Computed values

With r²SCAN, we obtain for Sr$_2$Mg$_3$Ga$_2$ (C2/m, #12) a shear modulus of 19.5 GPa, a Young's modulus of 49.1 GPa, a Poisson ratio of 0.26, a density of 3.39 g/cm³, a hydrostatic bulk modulus of 33.4 GPa and a universal anisotropy index of 1.4.
With r²SCAN, we obtain for CaGeSe$_2$ (P4/mmm, #123) a shear modulus of 35.5 GPa, a Young's modulus of 88.2 GPa, a Poisson ratio of 0.24, a density of 4.61 g/cm³, a hydrostatic bulk modulus of 56.7 GPa and a universal anisotropy index of 1.0.
With r²SCAN, we obtain for YMg$_3$In$_2$ (C2/m, #12) a shear modulus of 29.3 GPa, a Young's modulus of 73.5 GPa, a Poisson ratio of 0.25, a density of 4.51 g/cm³, a hydrostatic bulk modulus of 48.8 GPa and a universal anisotropy index of 0.31.
Calculations on 1:2 ordered perovskite barium calcium tantalate with r²SCAN yield a shear modulus of 83 GPa and a Young's modulus of 206 GPa.
Calculations on FeCrO(PO$_4$) (Pnnm, #58) with r2SCAN+U yield a shear modulus of 46 GPa and a Young's modulus of 122 GPa.
Calculations on TiNi$_4$As$_2$ (P4$_2$/mnm, #136) with r²SCAN yield a shear modulus of 60 GPa and a Young's modulus of 162 GPa.
With r²SCAN, we obtain for AgTeO$_3$ (P2$_1$/m, #11) a shear modulus of 37.7 GPa, a Young's modulus of 98.1 GPa, a Poisson ratio of 0.30, a density of 6.81 g/cm³, a hydrostatic bulk modulus of 78.0 GPa and a universal anisotropy index of 0.85.